Formula, Symmetry, Theory, Result
ScTaTi2, P4/mmm, r2SCAN meta-GGA, unit cell volume 77.88 Å³; number of atoms in the cell 4; volume per atom 19.47 Å³
FPtSr, R-3m, GGA-PBEsol, unit-cell volume (hexagonal axes) 365.9 Å³; number of formula units Z 6